Calculated properties

VSbO2 (space group C2/m) was studied in r2SCAN+U, where its elastic stiffness C44 equals 30.2 GPa, its elastic stiffness C55 equals 26.0 GPa, its elastic stiffness C66 equals 62.2 GPa, its elastic stiffness C15 equals 2.4 GPa, its elastic stiffness C25 equals -4.7 GPa and its elastic stiffness C35 equals -7.5 GPa.
Ba2Sr2As2O (space group I4/mmm) was studied in r2SCAN0, where its calculated bandgap energy equals 2.12 eV.
tellurium(VI) oxide (space group P6322) was studied in r2SCAN meta-GGA, where its effective mass of electrons equals 0.25 m_0.
pyrochlore yttrium dititanate was studied in a search for surface states (r2SCAN), where its calculated extent of unoccupied surface states into the band gap equals 0.00 eV, its calculated extension of filled surface states into the gap from the valence band edge equals 0.20 eV and its calculated total in-gap energy width of surface states equals 0.20 eV.
Ni2RhZn2 (space group C2/m) was studied in r2SCAN meta-GGA, where its plasma frequency equals 4.41 eV, its v_F,rms equals 3.61 ×10⁵ m/s, its electrical resistivity times electron MFP equals 11.1 ×10⁻¹⁶ Ω m², its minimum unscreened plasma frequency equals 3.44 eV, its ω_p,max equals 5.45 eV and its ρ_0λ along the best axis equals 8.45 ×10⁻¹⁶ Ω m².
BaRh2(P2O7)2 (space group P-1) was studied in r2SCAN meta-GGA, where its highest polar LO phonon frequency equals 1267 1/cm.
CaAgP (space group Pnma) (at 600 kelvin) was studied in r2SCAN meta-GGA, where its frequency at which the normalised accumulated lattice thermal conductivity reaches 50% equals 42 1/cm and its frequency at which the normalised accumulated lattice thermal conductivity reaches 90% equals 202 1/cm.
An interstitial hydrogen atom in La3YO6 (space group Ia-3) was studied in r2SCAN with HSE06 band edges (remark: further charges may be stable), where its ε(+1/-1) − E_v equals 2.95 eV and its E_c − ε(+1/-1) equals 1.57 eV.
MgY3Ga2 (space group P4/mmm) was studied in vdW-DF2, where its volume equals 25.5 A^3/atom.
Ta5RhIr4 (space group P4/mmm) was studied in r2SCAN meta-GGA, where its modulus of rigidity (G) equals 109 GPa, its modulus of elasticity in tension equals 291 GPa, its Poisson's ratio ν equals 0.33, its calculated density equals 18.7 g/cm^3, its bulk modulus (K) equals 287 GPa and its universal anisotropy index A^U equals 0.84.
Sr2MgZn2Sn2(PO4)4 (space group P1) was studied in r2SCAN meta-GGA, where its occupation n_3p per P atom equals 1.0, its DOS-weighted average of E − E_VBM over occupied P 3p states equals -6.87 eV, its occupation n_2p per O atom equals 5.1 and its DOS-weighted average of E − E_VBM over occupied O 2p states equals -4.66 eV.
BaFe2Nb2(PO4)6 (space group R3) was studied in r2SCAN+U, where its occupation n_3p per P atom equals 1.0, its DOS-weighted average of E − E_VBM over occupied P 3p states equals -5.18 eV, its occupation n_2p per O atom equals 5.0 and its DOS-weighted average of E − E_VBM over occupied O 2p states equals -2.99 eV.